Computed values

DFT (PBE) predicts that cubic O3SrTi has a conventional cell volume (5 atoms) of 60.85 Å³. r2SCAN meta-GGA gives Ni11Zr9 (space group I4/m, tetragonal) a unit cell volume of 634.8 Å³ and a number of formula units Z of 2. DFT (PBEsol) gives LaNaSeTe (space group R-3m, rhombohedral) a conventional cell volume (hexagonal axes, 24 atoms) of 745.9 Å³ and a volume per atom of 31.08 Å³. r²SCAN-L gives CMgY3 (space group Pm-3m, cubic) a unit-cell volume of 122.7 Å³, a number of formula units Z of 1 and a volume per atom of 24.53 Å³. DFT (PBE) gives W2Ga3 (space group P4/m) a unit cell volume of 155.9 Å³ and a number of atoms in the cell of 10. r²SCAN+rVV10 gives PbMgP2S6 (space group R3) a cell volume V (hexagonal axes, Z = 3) of 690.3 Å³. r²SCAN+rVV10 predicts that Bi3Pb (space group R-3m, rhombohedral) has a volume of the conventional unit cell (hexagonal axes) of 1648 Å³ and a number of formula units Z of 12. r2SCAN meta-GGA gives IrO6ScSr2 (space group C2/m, monoclinic) a unit cell volume (20 atoms) of 254.2 Å³. DFT (PBE) predicts that In2PSb (space group P3m1, trigonal) has a cell volume V (4 atoms) of 125.1 Å³. WC gives wurtzite AlSb a volume of the conventional unit cell of 118.6 Å³ and a number of atoms in the cell of 4. r2SCAN meta-GGA predicts that ScZr2N3 (space group P-3m1) has a conventional cell volume of 70.98 Å³ and a number of atoms in the cell of 6. r2SCAN meta-GGA predicts that Fe4In9Y11 (space group Cmmm, orthorhombic) has a unit cell volume (48 atoms) of 1160 Å³. DFT (PBEsol) gives Na3BrI2 (space group P4/mmm) a unit cell volume of 176.5 Å³ and a number of atoms in the cell of 6. r2SCAN meta-GGA predicts that rock-salt PbSe (space group Fm-3m) has a cell volume V of 234.9 Å³ and a number of atoms in the cell of 8. PET-OMAD-S (machine-learned potential) gives Mo2Re (space group Fmmm) a volume of the conventional unit cell (Z = 4) of 181.1 Å³. PET-OMAD-S (machine-learned potential) predicts that BiCu3S4 (space group P-43m, cubic) has a unit cell volume (Z = 1) of 157.5 Å³ and a volume per atom of 19.69 Å³. Stillinger-Weber (force field) gives HgSe3Zn2 (space group Imm2, orthorhombic) a volume of the unit cell (12 atoms) of 293.4 Å³. DFT-LDA gives B2 AlRu a cell volume of 25.84 Å³, a number of formula units Z of 1 and a volume per atom of 12.92 Å³. DFT-LDA gives Cd2SSe (space group P-4m2, tetragonal) a volume of the conventional unit cell of 102.9 Å³, a number of atoms in the cell of 4 and a volume per atom of 25.72 Å³. r2SCAN meta-GGA gives B3CaSi (space group Cmmm, orthorhombic) a unit cell volume (20 atoms) of 258.0 Å³. DFT (PBEsol) predicts that GdAs (space group Fm-3m) has a cell volume V (Z = 4) of 195.4 Å³. HISS gives Co2Ge3V3W (space group Amm2, orthorhombic) a conventional cell volume (Z = 2) of 233.8 Å³. DFT (PBE) gives L12 HfAl3 (space group Pm-3m) a unit-cell volume (4 atoms) of 68.63 Å³. DFT (PBEsol) predicts that Ge7Sn (space group P-4m2, tetragonal) has a unit-cell volume of 194.6 Å³ and a number of formula units Z of 1.